Calculated properties

Calculations on tetragonal Ba2VCrO6 in P4/mmm with CHGNet 0.3.0 (machine-learned potential) yield a unit cell volume of 129.1 Å³, a number of formula units Z of 1 and a volume per atom of 12.91 Å³.